First-principles data

r2SCAN+rVV10 with HSE06 band edges gives a cadmium interstitial in CaAl2Si2-type BaCd2As2 (growth conditions giving the lowest defect formation energy) (remark: further charges may be stable) an E_f(q = +2, E_F = E_VBM) of 0.63 eV, an E_f(q = +1, E_F = E_VBM) of 1.38 eV and an E_f(q = 0, E_F = E_VBM) of 2.35 eV.

r2SCAN+rVV10 with HSE06 band edges predicts that nitrogen at the tellurium position in CsTmZnTe3 (space group Cmcm) (8f position, fractional coordinates 0, 0.38, 0.55, synthesis conditions most favouring the defect) (remark: further charges may be stable) has an E_f(q = +1, E_F = E_VBM) of 2.32 eV and an E_f(q = -1, E_F = E_VBM) of 2.54 eV.

r2SCAN with HSE06 band edges predicts that a lithium interstitial defect in Rb3PdH5 (space group P4/mbm) (Δμ from equilibrium with the host's decomposition products) (remark: further charges may be stable) has an E_f(q = +1, E_F = E_VBM) of -1.75 eV and an E_f(q = -1, E_F = E_VBM) of 4.78 eV.

r2SCAN with HSE06 band edges gives a tellurium interstitial in chekhovichite (Bi2Te2O5(TeO3)2) (growth conditions giving the lowest defect formation energy) an E_f(q = +4, E_F = E_VBM) of -5.10 eV, an E_f(q = +3, E_F = E_VBM) of -2.55 eV, an E_f(q = +2, E_F = E_VBM) of -0.98 eV, an E_f(q = +1, E_F = E_VBM) of 1.46 eV, an E_f(q = 0, E_F = E_VBM) of 3.19 eV and an E_f(q = -1, E_F = E_VBM) of 5.58 eV.

r2SCAN+rVV10 with HSE06 band edges predicts that magnesium at the indium position in In7AlP8 (space group F-43m) (at (0.0, 0.25, 0.25), Wyckoff 24g, synthesis conditions most conducive to this defect) has an E_f(q = +1, E_F = E_VBM) of 1.97 eV, an E_f(q = 0, E_F = E_VBM) of 1.22 eV and an E_f(q = -1, E_F = E_VBM) of 1.28 eV.

r2SCAN with HSE06 band edges gives interstitial Li in diamond-cubic Ge (space group Fd-3m) (in the growth that favours it most) an E_f(q = +1, E_F = E_VBM) of 0.29 eV and an E_f(q = 0, E_F = E_VBM) of 1.06 eV.

r2SCAN with HSE06 band edges gives fluorine at the oxygen position in BaAg2O2 (space group I4_1/amd) (Δμ from equilibrium with the host's decomposition products) an E_f(q = 0, E_F = E_VBM) of 2.71 eV and an E_f(q = -1, E_F = E_VBM) of 4.84 eV.

r2SCAN+rVV10 with HSE06 band edges gives Al on Hg's site in AgHg2AlTe4 (space group I-42m) (in the growth that favours it most) an E_f(q = +1, E_F = E_VBM) of -0.36 eV and an E_f(q = 0, E_F = E_VBM) of 0.61 eV.

r2SCAN with HSE06 band edges gives sulfur at the phosphorus position in Ag2Cd3P10 (space group R3m) (9b site (0.18, 0.82, 0.24), under growth conditions most favorable to the defect) an E_f(q = +1, E_F = E_VBM) of 0.53 eV, an E_f(q = 0, E_F = E_VBM) of 1.74 eV and an E_f(q = -1, E_F = E_VBM) of 2.97 eV.

r2SCAN with HSE06 band edges gives Sn on Sb's site in alpha-AgSbS2 (space group C2/c) (in the growth that favours it most) an E_f(q = +1, E_F = E_VBM) of 1.26 eV, an E_f(q = 0, E_F = E_VBM) of 0.69 eV and an E_f(q = -1, E_F = E_VBM) of 1.41 eV.

r2SCAN with HSE06 band edges gives lithium at the zinc position in Cu6Zn3As4S12 (space group R3) (growth conditions giving the lowest defect formation energy) an E_f(q = 0, E_F = E_VBM) of 0.16 eV and an E_f(q = -1, E_F = E_VBM) of 0.23 eV.

r2SCAN with HSE06 band edges predicts that C on O's site in Zr3O3N2 (space group Cm) (site 2a at 0.55 0 0.01, in the growth that favours it most) (remark: further charges may be stable) has an E_f(q = -2, E_F = E_VBM) of 7.36 eV.